Compound; Space group; Functional; Result
triclinic IrGeTe4; P-1, No. 2; PBEsol; unit cell volume (Z = 1) 151.4 Å³
vacancy-ordered double perovskite cesium tin(IV) bromide; -; PBEsol; unit cell volume (Z = 4) 1262 Å³
hexagonal Ba6GaN5; P63/mcm, No. 193; PBE; "unit cell volume (Z = 2) 603.9 Å³; volume per atom 25.16 Å³"
tetragonal LiLaF4; I-4, No. 82; r2SCAN; unit cell volume (Z = 2) 172.1 Å³
BaAg2O2; I41/amd; r2SCAN; "unit cell volume 370.8 Å³; number of atoms in the cell 20"
orthorhombic MgZnSe2; Pmc21, No. 26; PET-OMAD-S (machine-learned potential); "unit cell volume (8 atoms) 194.1 Å³; volume per atom 24.26 Å³"
orthorhombic thallium(I) orthovanadate; Imm2, No. 44; PET-OMAD-S (machine-learned potential); unit cell volume (16 atoms) 306.2 Å³
monoclinic LiCa2Y3S6; C2/m, No. 12; PET-OMat-S (machine-learned potential); "unit cell volume 516.8 Å³; number of formula units Z 2"
fluorite-type strontium fluoride; -; r²SCAN-L; "unit cell volume (12 atoms) 194.3 Å³; volume per atom 16.19 Å³"
tetragonal Ag5Ga4; I4/mmm, No. 139; PBEsol; "unit cell volume (18 atoms) 303.3 Å³; volume per atom 16.85 Å³"
Co2Cu2Ni3; Cm; EAM (force field); "unit cell volume 156.9 Å³; number of formula units Z 2"
orthorhombic Hf2W2N3; Imm2, No. 44; r2SCAN; unit cell volume (14 atoms) 167.4 Å³
SrAuSb; P-6m2; MS2; "unit cell volume 84.61 Å³; number of atoms in the cell 3"
trigonal In2SSe2; P3m1, No. 156; MACE-MPA-0+D3(BJ) (machine-learned potential); "unit cell volume 124.4 Å³; number of formula units Z 1"
cubic NaAgMnH6; F-43m, No. 216; MACE-MPA-0 (machine-learned potential); "unit cell volume (36 atoms) 346.6 Å³; volume per atom 9.627 Å³"
In3Al3SeSTe4; Cm; HSE06+D3; "unit cell volume 770.4 Å³; number of formula units Z 2; volume per atom 32.10 Å³"